## rhombohedral Co2Fe3O24P6Ti (R3)
r²SCAN+U results
effective DOS N_v (T = 300 K): 4.4e+20 per cm³
separation of the two highest valence bands in the VBM spin channel: 0.01 eV
separation of the valence-band edges of the two spin channels: 0.08 eV

## monoclinic Br6Rb3Ti (P2_1/c)
r²SCAN+U+rVV10 results
effective DOS N_v (T = 300 K): 9.3e+20 per cm³
separation of the two highest valence bands in the VBM spin channel: 0.00 eV
separation of the valence-band edges of the two spin channels: 1.07 eV

## CsNaV2Br8 (R-3)
r²SCAN+U+rVV10 results
effective DOS N_v (T = 300 K): 7.8e+20 per cm³
separation of the two highest valence bands in the VBM spin channel: 0.00 eV
separation of the valence-band edges of the two spin channels: 1.12 eV

## rhombohedral As2Co2O8Ra (R-3)
r²SCAN+U results
effective DOS N_v (T = 300 K): 1.4e+21 per cm³
separation of the two highest valence bands in the VBM spin channel: 0.29 eV
separation of the valence-band edges of the two spin channels: 0.26 eV